First-principles data

## BaSr5SO3Te2 (Cm)
DFT (PBEsol) results
unit-cell volume (24 atoms): 609.9 Å³

## Sc2In2Zr3N4 (R-3m)
DFT (r2SCAN) results
cell volume V (hexagonal axes, 33 atoms): 490.7 Å³
volume per atom: 14.87 Å³

## Er2Ni12P7 (P-6)
DFT (r2SCAN) results
unit cell volume: 253.7 Å³
number of atoms in the cell: 21
volume per atom: 12.08 Å³

## CeCo3B2 (P6/mmm)
SOGGA results
volume of the conventional unit cell: 63.34 Å³
number of formula units Z: 1
volume per atom: 10.56 Å³

## CsTl3Cl4 (I4mm)
r2SCAN+rVV10 results
unit cell volume: 473.4 Å³
number of atoms in the cell: 16

## Cu2HfI6 (Pc)
r2SCAN+rVV10 results
unit cell volume: 633.4 Å³
number of atoms in the cell: 18
volume per atom: 35.19 Å³

## Nb2ReB2 (P4/mbm)
DFT (r2SCAN) results
unit cell volume: 120.0 Å³
number of formula units Z: 2

## ZrS2 (P63mc)
MACE-MPA-0+D3(BJ) (machine-learned potential) results
unit cell volume (Z = 2): 134.5 Å³
volume per atom: 22.41 Å³

## AcSbTe (Pnma)
r2SCAN+rVV10 results
unit cell volume: 409.1 Å³
number of atoms in the cell: 12

## Ta2Fe3Al (P4/mmm)
DFT (PBEsol) results
conventional cell volume (6 atoms): 79.10 Å³

## Ag3In2 (P-3m1)
PET-OMat-S (machine-learned potential) results
unit-cell volume: 109.3 Å³
number of atoms in the cell: 5

## C5Si9 (R3m)
DFT (PBE) results
unit cell volume (hexagonal axes, 42 atoms): 524.9 Å³